Q: What does r²SCAN give for monoclinic Cu2GeS3 in Cc (+0.75% biaxial strain parallel to (001))?
A: The longest distance from Ge to its first shell of neighbours is 2.349 Å and the strain normal to the (001) plane is -0.494 %.